Ni3Pd3GeSi2 [P-6]; r2SCAN; unit-cell volume (Z = 1): 115.0 Å³